First-principles data

At the GGA-PBE level, BaSn3 (space group Pm-3m) shows a net magnetic moment of 0.00 μB per formula unit. At the r2SCAN+rVV10 level, LiNdTi2O6 (space group Pmc21) (remark: 4f moments left out) shows a magnetic moment of 0.00 μB/formula unit. At the r²SCAN level, tetragonal O1 Te2 V2 (space group I4/mmm) shows a total spin moment of 0.00 μB per formula unit. According to r²SCAN, tetragonal Al1 Li2 W1 (space group P4/nmm) has a net magnetic moment of 0.00 μB per formula unit. At the r²SCAN level, TlSb (space group Fm-3m) shows a total spin moment per formula unit of 0.00 μB. At the r2SCANh level, BaRu2Ge2 (space group I4/mmm) shows a total magnetic moment per formula unit of 0.00 μ_B. According to r²SCAN, triclinic B1 Cs3 Li1 S4 (space group P-1) has a net moment of 0.00 μB/formula unit. According to r²SCAN, PbZrO3 (space group R-3) has a magnetic moment per formula unit of 0.00 μB. According to r²SCAN, trigonal Bi3 Br7 Se1 (space group P3m1) has a total magnetic moment of 0.00 μB/formula unit. According to TASK, monoclinic Cl2 Hg1 Mn1 (space group C2/m) has a total magnetic moment per formula unit of 0.00 μB. At the SCAN level, WCrN2 (space group P3m1) (remark: another spin order may be lower) shows a total magnetic moment per formula unit of 1.98 μ_B. At the r2SCAN+U level, monoclinic F4 Li1 V1 (space group P2<sub>1</sub>/c) shows a total magnetic moment per formula unit of 2.00 μ_B.